Simulation summary

Crystal & Theory & Shortest distance across [Å] & Interface dipole [eV] \\
\hline
Fm-3m YSe(100)/Pnma Sr$_{2}$Sn(001) & r²SCAN+rVV10 & 3.00 & 0.13 \\